{"formula": "CsPtBi", "sg": "P21/m", "case": "no spin", "xc": "r²SCAN", "density [g/cm³]": 8.13, "cohesive energy [eV/atom]": 3.27, "states at Fermi level [per eV per atom]": 0.21}
{"formula": "Ba6PdPt", "sg": "P312, No. 149", "xc": "r²SCAN", "density [g/cm³]": 4.47, "energy above competing phases [meV/atom]": -5, "cohesive energy [eV/atom]": 3.22, "states at Fermi level [per eV per atom]": 0.53}
{"formula": "Ti3Mo3Os2", "sg": "R32, No. 155", "xc": "r²SCAN", "density [g/cm³]": 11.00, "energy above competing phases [meV/atom]": 146, "cohesive energy [eV/atom]": 6.22, "states at Fermi level [per eV per atom]": 0.65}
{"formula": "LaYNiMnO6", "sg": "R3, No. 146", "xc": "r²SCAN", "density [g/cm³]": 6.48, "energy above competing phases [meV/atom]": 40, "cohesive energy [eV/atom]": 6.11}
{"formula": "Sc2FeRu5B2", "sg": "P4/mbm, No. 127", "xc": "r²SCAN", "density [g/cm³]": 8.66, "energy above competing phases [meV/atom]": -13, "cohesive energy [eV/atom]": 6.17, "states at Fermi level [per eV per atom]": 0.69}
{"formula": "Lu2HfRe5Al", "sg": "C2, No. 5", "xc": "r²SCAN", "density [g/cm³]": 15.59, "cohesive energy [eV/atom]": 6.67, "states at Fermi level [per eV per atom]": 0.56}
{"formula": "Ta2NbAlB8", "sg": "P6/mmm, No. 191", "xc": "r²SCAN", "density [g/cm³]": 8.71, "cohesive energy [eV/atom]": 6.83, "states at Fermi level [per eV per atom]": 0.24}
{"formula": "Zr6Fe6Co16Al", "sg": "Fm-3m, No. 225", "xc": "r²SCAN", "density [g/cm³]": 7.94, "energy above competing phases [meV/atom]": 34, "cohesive energy [eV/atom]": 5.12, "states at Fermi level [per eV per atom]": 0.73}
{"formula": "RaOs2O6", "sg": "Cmcm", "xc": "r²SCAN", "density [g/cm³]": 9.23, "energy above competing phases [meV/atom]": 31, "cohesive energy [eV/atom]": 5.49}
{"formula": "Tm3Pd4Zn4", "sg": "Immm, No. 71", "xc": "GGA-PBE", "density [g/cm³]": 9.58, "states at Fermi level [per eV per atom]": 0.43}
{"formula": "MnScO3", "sg": "P-1, No. 2", "xc": "r²SCAN+U+rVV10", "density [g/cm³]": 4.47, "energy above competing phases [meV/atom]": 72, "lab value": "MnScO3 (hexagonal, LuMnO3 type, P63cm): density 4.48 g/cm³ (X-ray)"}
{"formula": "Tl2AgBSe4", "sg": "Pc, No. 7", "xc": "GGA-PBEsol", "density [g/cm³]": 7.15}